DFT results

Compound	Symmetry	System	Method	Remark	Result
MnFe5Al4	P4/mmm	-	DFT (LDA)	-	average DOS within approximately ±0.2 eV of the Fermi level 1.146 states/eV per atom; spin polarisation near the Fermi level -14.46 %; maximum local spin moment 1.611 μB
Ag$_2$ZrF$_6$	P4$_2$/mnm, #136	-	r2SCAN shifted to the HSE06 gap	-	index of refraction at 589 nm for light polarized perpendicular to the c-axis 1.56; refractive index along the c axis at 589 nm 1.57
Li4CeCu3F12	Im-3	-	r2SCAN+U	-	electric field gradient asymmetry η at the copper nucleus 0.38; Cu NQCC (absolute value) 34.7 MHz; Cu NQR frequency ν$_{NQR}$ (highest line) 17.8 MHz; electric field gradient V$_{zz}$ at F 5.48 ×10²¹ V/m²; electric field gradient asymmetry η at the fluorine nucleus 0.11
GeAs$_2$Te$_4$	R-3m, #166	-	r2SCAN+D4	-	modulus of rigidity 27 GPa; tensile modulus 65 GPa
SnNb$_2$F$_{11}$	Ibam, #72	Mössbauer signal from 119Sn nuclei	DFT-r2SCAN	-	δ(Sn) relative to CaSnO$_3$ or SnO$_2$ 4.77 mm/s; Sn quadrupole splitting 0.12 mm/s; electric field gradient V$_{zz}$ at Sn -1.39 ×10²¹ V/m²; electric field gradient asymmetry η at the tin nucleus 0.18
Li$_5$Ni$_4$CoO$_{10}$	C2/m, #12	-	DFT-HSE06	-	max. abs. magnetic moment per Ni atom (within atomic spheres) 0.91 μB; max. abs. magnetic moment per O atom (within atomic spheres) 0.22 μB
LaNi$_3$Si$_2$	P6$_3$/mmc, #194	-	SevenNet-l3i5 (machine-learned potential)	-	atomic volume 15.4 Å3/atom
Al$_3$GaO$_4$	C2, #5	-1% (001) biaxial strain	DFT (LDA)	doubtful	average electron effective mass 0.91 m₀
Fr$_2$Au$_6$Se$_3$S	Cm, #8	-	DFT-HSE06	-	computed smallest valence-to-conduction band gap at the same k-point 2.508 eV
W$_2$Pt$_3$	I4/mmm, #139	-	optB88-vdW	-	atomic volume 15.7 Å3/atom
Ba$_2$Mn(HPO$_4$)$_2$(H$_2$PO$_4$)$_2$	P2$_1$/c, #14	-	r2SCAN+U	-	magnetic moment per atom 0.17 μ_B/atom
AgAlTeS	I212121	(110) surface, ending in AgAlTe2 over S, from the bulk band edges	DFT-HSE06	-	conduction band minimum below the vacuum level 4.07 eV
AgZnF$_4$	P2$_1$/c, #14	-	DFT-r2SCAN	-	c$_v$ at 298 K 0.530 J/(g K)
β-LiAsSe$_2$	-	nitrogen-on-selenium substitution, position 4a, x/a = 0.26, y/b = 0.29, z/c = 0.28	r2SCAN with HSE06 band edges	-	zero-phonon line for electron capture in charge state 0 0.82 eV; reorganisation energy λ for electron capture by a centre of charge 0 0.65 eV; mean phonon energy of the q → q − 1 electron-capture transition with q = 0 22 meV; lower bound to the Huang-Rhys S factor for electron capture at a centre in charge state 0 30.0; classical ΔE$_b$ for nonradiative electron capture at charge 0 0.01 eV
RaInO$_6$I	P312, #149	-	GAM	-	formation enthalpy -1.21 eV atom⁻¹
Si$_{0.4}$Al$_{0.31}$Ti$_{0.19}$B$_{0.1}$O$_{1.795}$ glass	-	-	r2SCAN+rVV10	a learned potential made the glass; this method failed its lab check; its conductivities tend to be low	Allen–Feldman thermal conductivity κ$_{AF}$ at T = 600 K 1.15 W/(m·K)
Zr$_2$NbGe$_2$	P4/mbm, #127	-	SevenNet-l3i5 (machine-learned potential)	-	formation enthalpy -0.76 eV atom⁻¹
CuV$_2$(P$_2$O$_7$)$_2$	P2$_1$/c, #14	-	r2SCAN+U	-	electron effective mass along the a axis 7.5 m₀; b-axis electron effective mass 11 m₀
BaSi$_6$N$_8$	Imm2, #44	silicon vacancy defect, 4d (0, 0.37, 0.48), growth limit minimizing the defect's ΔH$_f$	r2SCAN with HSE06 band edges	-	defect formation energy of the -3 charge state for E$_F$ at the valence band edge 13.96 eV; defect formation energy of the -4 charge state for E$_F$ at the valence band edge 18.18 eV
ZnIn$_2$SnO$_6$	R3, #146	-	r2SCAN shifted to the HSE06 gap	-	index of refraction at 589 nm for light polarized perpendicular to the c-axis 2.06; refractive index along the c axis at 589 nm 2.01
KYTe2	R-3m	-	DFT-PBEsol	-	average electronic part of the relative permittivity 6.894; n$_∞$ (orientational average) 2.626
Na$_2$NiFeF$_7$	Imma, #74	-	DFT-HSE06	-	high-frequency dielectric constant ε$_∞$ 2.18; RI 1.48; birefringence 0.028; sub-bandgap reflectance 0.037; electronic dipole polarizability 9.27 Å³ per formula unit
CaIrPdGa$_2$	P4/nmm, #129	-	DFT-r2SCAN	-	unscreened free-carrier plasma energy ħω_p 4.42 eV; smallest principal Drude plasma energy ħω_p 4.23 eV; first (lowest) plasmon energy 13.85 eV; −Re(ε)/Im(ε) at a wavelength of 633 nm 0.51; solar energy absorption of an opaque layer 35 %; T$_{vis}$ of a 10 nm film 29 %
KPrSeS	R3m, #160	-	r2SCAN+rVV10	-	formation enthalpy -2.08 eV atom⁻¹